{"compound": "orthorhombic Ag₂Pt(131)", "space_group": "Cmcm, #63", "system": "slab: large", "method": "r2SCAN meta-GGA", "E_ads(O) from r2SCAN [eV]": 1.49, "r²SCAN adsorption energy of OH [eV]": 0.30, "r2SCAN adsorption energy of O relative to that of OH [eV]": 1.19}